compound; symmetry; system; functional; calculated VBM–CBM gap [eV]
CmZnAl3; I4mm; -; DFT-r2SCAN; 0.00
monoclinic Ca2Ti6O11N2; Cm; -; DFT-HSE06; 3.37
tetragonal Ca4Cu3Am2O8Cl4; I4/mmm; -; r2SCAN+U+rVV10; 0.00
K2Cm2Ti3O10; I4/mmm; -; DFT-HSE06; 3.46
monoclinic CsCoRuCl6; C2; -; DFT-HSE06; 2.11
tetragonal La2O2BrI; P4mm; -; HSE06+D3(BJ); 4.59
cubic Ru3Pd; Pm-3m; -; DFT-r2SCAN; 0.00
monoclinic C4H2N5NaO; P21/c; -; DFT-HSE06; 5.05
trigonal AcZnI; P-3m1; -; DFT-HSE06; 0.11
orthorhombic MoCu3RuNi3; Pmm2; -; DFT-HSE06; 0.00
rhombohedral TiSiC2; R3m; external pressure of 3 GPa; r2SCAN-L; 1.42
monoclinic MgTi11O20; Pm; -; DFT-HSE06; 1.25